DFT results

| Formula | Space group | Method | Remark | Result |
|---|---|---|---|---|
| TlSbF4 | C2, monoclinic | DFT-PBEsol | - | conventional cell volume 233.9 Å³; number of formula units Z 2 |
| CaPdF5 | Immm, orthorhombic | SevenNet-0 (machine-learned potential) | doubtful: it relaxed to a cell whose proportions differ from the given one's by over 8% | conventional cell volume 229.5 Å³; number of formula units Z 2 |
| Cs2TlSbI6 | R-3 | DFT (r2SCAN) | - | conventional cell volume (hexagonal axes) 1483 Å³; number of formula units Z 3; volume per atom 49.44 Å³ |
| As2S2Se | R3m, rhombohedral | r²SCAN+D3(BJ) | - | conventional cell volume (hexagonal axes, Z = 3) 315.2 Å³; volume per atom 21.01 Å³ |